## CrAg₅ (Cmmm)
DFT-r2SCAN results
remark: another spin order may be lower
net moment per formula unit: 4.50 μB

## MnReF6 (R-3)
r2SCAN+U results
net magnetic moment: 2.0 μB/formula unit

## SrTa₂Ir₂ (I4/mmm)
DFT-r2SCAN results
total spin moment per formula unit: 0.00 μB

## Rb₂Mn₂O₃ (I2₁3)
PBE+U results
magnetic moment: 0.00 μB per formula unit

## Ir₃Co (R3̄m)
PBEsol+SOC results
magnetic moment: 1.58 μB/formula unit

## Yb₂SnH₂ (I4/mmm)
DFT-r2SCAN results
remark: the magnetic order is undecided
total magnetic moment: 0.42 μB per formula unit

## Sr₄Ti₃GeO₁₂ (Im3̄m)
DFT-r2SCAN results
total spin moment: 0.00 μB per formula unit

## TlAsTe2 (R-3m)
r2SCAN+rVV10 results
total spin moment: 0.00 μB/formula unit

## CuIrTe₃ (R3m)
DFT-PBE results
magnetic moment: 0.00 μB per formula unit

## Zn₂Pt₂GeO₈ (C2/m)
DFT-r2SCAN results
total magnetization: 0.00 μB per formula unit

## V₃BC (C2/m)
DFT-r2SCAN results
net magnetic moment: 0.00 μB/formula unit

## diiron nickel tetraoxide (R3m)
r2SCAN+U results
net magnetic moment: 5.00 μB per formula unit

## BaCoIO6 (P312)
DFT-r2SCAN results
total magnetic moment: 0.00 μB/formula unit

## Ti₂FeIr₂PtAl₂ (P4̄m2)
DFT-HSE06 results
remark: another spin order may be lower
magnetic moment per formula unit: 0.80 μB

## CoNi (Pmmn)
DFT-r2SCAN results
total spin moment: 2.59 μB/formula unit

## LaAl₃O₆ (C2/c)
DFT-HSE06 results
net magnetic moment per f.u.: 0.00 μB